Computed values

When SnCO4 in P4/nbm, No. 125 is calculated with LDA, the volume of the conventional unit cell is 99.76 Å³ and the number of atoms in the cell is 12.

When V6P2N in C2/m is calculated with r²SCAN, the volume of the conventional unit cell is 212.2 Å³ and the number of atoms in the cell is 18.

When Sn6CO2 in P-31m, No. 162 is calculated with GGA-PBEsol, the volume of the conventional unit cell is 178.1 Å³, the number of atoms in the cell is 9 and the volume per atom is 19.79 Å³.

When Sr2PdCu in R3m is calculated with r²SCAN, the volume of the conventional unit cell (hexagonal axes) is 387.8 Å³ and the number of atoms in the cell is 12.

We ran GGA-PBEsol on B20 PtAl in P213, No. 198 and found that its volume of the conventional unit cell is 115.4 Å³ and its number of atoms in the cell is 8.

We ran r²SCAN on ThAuSi in P-6m2, No. 187 and found that its volume of the conventional unit cell (3 atoms) is 66.84 Å³.

When tungsten monoboride in I41/amd, No. 141 is calculated with r²SCAN, the volume of the conventional unit cell (Z = 8) is 233.0 Å³.

We ran GGA-PBEsol on Mn2SeTe in P-6m2, No. 187 (remark: not the ground state) and found that its volume of the conventional unit cell is 77.17 Å³ and its number of formula units Z is 1.

When Ni5B3 in C2/m, No. 12 is calculated with r²SCAN, the volume of the conventional unit cell is 272.3 Å³, the number of atoms in the cell is 32 and the volume per atom is 8.510 Å³.

We ran r²SCAN on TaBe3 in R-3m, No. 166 and found that its volume of the conventional unit cell (hexagonal axes) is 373.7 Å³ and its number of atoms in the cell is 36.

When ThNb4C5 in R-3m is calculated with r²SCAN, the volume of the conventional unit cell (hexagonal axes, Z = 3) is 372.3 Å³.

When tungsten diiodide dioxide in C2/c, No. 15 is calculated with GGA-PBE, the volume of the conventional unit cell (20 atoms) is 540.2 Å³.